Calculated properties

* TaPO5 (space group P4/nmm), at 5 GPa: GGA-PBEsol (remark: without LO-TO splitting) ω_max(Γ) 1190 cm⁻¹
* Cs3ScF6 (space group Fm-3m), on the lattice of Rb3ScF6: GGA-PBEsol strong-absorption onset (α = 10 μm⁻¹) 7.662 eV, spectral reflectance at 589 nm 5.813 %, n(589 nm) 1.635, extinction coefficient k at 589 nm 0.000, n(193 nm) 1.874, extinction coefficient k at 193 nm 0.000
* AgCoO2 (space group P63/mmc), O vacancy, site 4e at 0 0 0.09, in the growth that favours it most: r²SCAN with HSE06 band edges (remark: further charges may be stable) formation energy at the VBM for charge state 0 2.38 eV
* YAg2SnCl8 (space group P2/m): r²SCAN+rVV10 n(Ag 4d) per atom summed over filled states 9.9, centroid of the occupied Ag 4d PDOS (EF = 0) -2.60 eV, n(Y 4d) per atom summed over filled states 1.6, n(Sn 5s) per atom summed over filled states 1.6, centroid of the occupied Sn 5s PDOS (EF = 0) -6.02 eV, n(Sn 5p) per atom summed over filled states 1.5
* BaPtAs2 (space group Cmcm): r2SCAN meta-GGA nearest-neighbour Pt–As distance 2.55 Å, nearest-neighbour Ba–As distance 3.41 Å
* Rb6BaPb8O12 (space group R3): r2SCAN meta-GGA bulk modulus B 20 GPa
* NaZn2GaBr6 (space group C2/c): r²SCAN+rVV10 energy above the convex hull 71 meV atom⁻¹, cohesive energy 2.67 eV atom⁻¹, calculated density 3.90 g/cc
* ZrAgIn (space group F-43m): MACE-MPA-0 (machine-learned potential) polycrystalline shear modulus in the Voigt-Reuss-Hill approximation 30.76 GPa, modulus of elasticity (Hill average) 82.11 GPa, elastic stiffness constant C11 118.3 GPa, elastic stiffness constant C12 65.01 GPa, elastic stiffness constant C44 33.87 GPa, Hill-averaged Poisson ratio 0.335
* ordered Y2Te0.5Se2.5 (space group C2/m), at 600 K: r²SCAN+rVV10 3rd-order/2nd-order force ratio in percent for thermal displacements with classical statistics 27, Γ_4ph as a percentage of Γ_total for heat-carrying phonons 17, wave-like tunneling share of κL in percent 13
* Zr3Bi2Te (space group Cmcm): r2SCAN meta-GGA bulk modulus B 92 GPa
* Ca2MgMoN4 (space group Pmn21), electron carriers: HSE06+SOC 600 K Seebeck coefficient when doped to 1e+18 carriers per cubic centimeter -728 uV/K, 600 K Seebeck coefficient when doped to 1e+19 carriers per cubic centimeter -530 uV/K, 600 K Seebeck coefficient when doped to 1e+20 carriers per cubic centimeter -333 uV/K, 600 K Seebeck coefficient when doped to 1e+21 carriers per cubic centimeter -145 uV/K
* R-3m YOF(0001) on I41/amd HfSiO4(100): r²SCAN+rVV10 interface separation energy 1.11 J/m2, shortest distance across the interface 1.97 Å, interfacial dipole energy -1.00 eV
* RbAu3S2 (space group P-3m1): r²SCAN+rVV10 shifted to the HSE06 gap refractive index extrapolated to infinite wavelength 2.51, high-frequency dielectric constant 6.31, n(589 nm) 2.76, Δn(λ → ∞) 0.250, birefringence (λ = 589 nm) 0.397, lowest photon energy with direct absorption coefficient α_dir ≥ 1 μm⁻¹ 2.73 eV
* rhombohedral Al4C3, +1.12% shear strain between [1-100] and [0001]: r2SCAN meta-GGA lowest optical phonon frequency at Γ (imaginary shown as negative) 178.5 cm⁻¹, one-third of the trace of the high-frequency dielectric tensor 7.241, isotropically averaged refractive index n(λ → ∞) 2.691 [experiment: unstrained Al4C3 (hexagonal, R-3m): refractive index = 2.7 (at 589 nm)]
* YTiNbIr2(100) (space group I-4m2), 6.5 Å film: HSE06 hybrid DFT (remark: doubtful: it includes the strain energy of another functional's geometry) surface energy σ 2.08 J/m2
* La2Zn3Si (space group Fmmm): r2SCAN meta-GGA average Bader volume of La 23.7 Å³, average Bader volume of Zn 20.9 Å³, average Bader volume of Si 26.4 Å³